First-principles data

Q: What does r2SCAN + spin-orbit coupling give for Ga7Te10 (R32, no. 155) (remark: The undoped crystal's own electrons and holes change the coefficient by 10 μV/K or more up to 10¹⁹ per cm³ at 900 K, and the second set's often at heavier doping and lower temperature too. Those values hang on the gap, and on giving electrons and holes the same relaxation time. r2SCAN usually makes a gap too narrow. In the DFT code and without spin-orbit coupling, HSE06 gives these bands a gap of 1.58 eV)?
A: The σ/τ at zero doping and T = 600 K is 0.00032 ×10¹⁸ per Ω m s and the σ/τ at zero doping and T = 900 K is 0.014 ×10¹⁸ per Ω m s.